{"compound": "orthorhombic CrF₅", "space_group": "Pbcm", "method": "r2SCAN+U+rVV10", "highest phonon frequency [cm-1]": 855, "highest longitudinal phonon frequency at gamma [cm-1]": 855, "mean phonon frequency [cm-1]": 345, "Debye temperature of the mean phonon frequency [K]": 663, "widest phonon gap [cm-1]": 161, "zero point energy [meV/atom]": 64.2}
{"compound": "MgZnS2", "space_group": "Pna21", "method": "r²SCAN", "highest phonon frequency [cm-1]": 406, "highest longitudinal phonon frequency at gamma [cm-1]": 406, "mean phonon frequency [cm-1]": 230, "Debye temperature of the mean phonon frequency [K]": 441, "widest phonon gap [cm-1]": 22, "zero point energy [meV/atom]": 42.7}
{"compound": "rhombohedral Ag₆HfF₁₂", "space_group": "R3̄", "method": "r²SCAN", "remark": "may be too low, without LO-TO splitting", "highest phonon frequency [cm-1]": 591}
{"compound": "triclinic Cs₂Li₂SiO₄", "space_group": "P1̄", "method": "r²SCAN", "highest phonon frequency [cm-1]": 976, "highest longitudinal phonon frequency at gamma [cm-1]": 976, "mean phonon frequency [cm-1]": 363, "Debye temperature of the mean phonon frequency [K]": 697, "widest phonon gap [cm-1]": 173, "zero point energy [meV/atom]": 67.5}
{"compound": "monoclinic CsTiCl₃", "space_group": "C2/m", "method": "r2SCAN+U+rVV10", "remark": "may be too low, without LO-TO splitting", "highest phonon frequency [cm-1]": 319}
{"compound": "monoclinic VO(AsO₄)", "space_group": "P2₁/c", "method": "r2SCAN+rVV10", "highest phonon frequency [cm-1]": 1112, "highest longitudinal phonon frequency at gamma [cm-1]": 1112, "mean phonon frequency [cm-1]": 438, "Debye temperature of the mean phonon frequency [K]": 840, "widest phonon gap [cm-1]": 142, "zero point energy [meV/atom]": 81.5}
{"compound": "wurtzite-stannite Cu₂MnGeS₄", "method": "r²SCAN", "highest phonon frequency [cm-1]": 394, "highest longitudinal phonon frequency at gamma [cm-1]": 391, "mean phonon frequency [cm-1]": 209, "Debye temperature of the mean phonon frequency [K]": 401, "widest phonon gap [cm-1]": 60, "zero point energy [meV/atom]": 38.8}
{"compound": "cubic AuAl₅S₈", "space_group": "F4̄3m", "method": "r²SCAN", "highest phonon frequency [cm-1]": 485, "mean phonon frequency [cm-1]": 263, "Debye temperature of the mean phonon frequency [K]": 504, "widest phonon gap [cm-1]": 23, "zero point energy [meV/atom]": 48.9, "isochoric specific heat at 298 K [J/(g K)]": 0.511}
{"compound": "orthorhombic Na₂CaVO(PO₄)₂", "space_group": "Pnma", "method": "r2SCAN+U", "highest phonon frequency [cm-1]": 1152, "highest longitudinal phonon frequency at gamma [cm-1]": 1152, "mean phonon frequency [cm-1]": 448, "Debye temperature of the mean phonon frequency [K]": 860, "widest phonon gap [cm-1]": 254, "zero point energy [meV/atom]": 83.4}
{"compound": "orthorhombic CuTaS₃", "space_group": "Pnma", "method": "r²SCAN", "highest phonon frequency [cm-1]": 433, "highest longitudinal phonon frequency at gamma [cm-1]": 433, "mean phonon frequency [cm-1]": 224, "Debye temperature of the mean phonon frequency [K]": 430, "widest phonon gap [cm-1]": 31, "zero point energy [meV/atom]": 41.7}
{"compound": "Ge2Sb2S5", "space_group": "P-3m1", "method": "r2SCAN+rVV10", "remark": "may be too low, without LO-TO splitting", "highest phonon frequency [cm-1]": 301}
{"compound": "triclinic BaAg₂ZnF₈", "space_group": "P1̄", "method": "r²SCAN", "highest phonon frequency [cm-1]": 501, "highest longitudinal phonon frequency at gamma [cm-1]": 496, "mean phonon frequency [cm-1]": 218, "Debye temperature of the mean phonon frequency [K]": 418, "widest phonon gap [cm-1]": 0, "zero point energy [meV/atom]": 40.5}